r²SCAN gives Cu2InGaS4 (I-4) an electron–LO-phonon coupling constant αe of 0.229, an electron polaron binding energy of 8.5 meV, a polaron effective mass m*p (electron) of 0.14 mₑ, a dimensionless Fröhlich hole–phonon coupling constant of 0.594, a hole-polaron binding energy Eb of 22 meV and an effective LO phonon energy ħω_LO of 37 meV.